Calculated properties

formula & symmetry & theory & lowest Γ-point phonon frequency excluding acoustic modes (imaginary reported as negative) [cm⁻¹] & coefficient of linear expansion at room temperature averaged over the three principal axes [ppm/°C] & basal-plane linear expansion coefficient α_⊥ at room temperature [ppm/°C] & linear thermal expansion coefficient parallel to the c axis at room temperature [ppm/°C] & thermodynamic Grüneisen parameter γ_th at room temperature & heat capacity at room temperature under constant pressure [J/(mol K)] \\
\hline
SiTiN2 & R-3m & DFT-PBEsol & 277.3 & 6.049 & 6.784 & 4.579 & 1.610 & 66.60 \\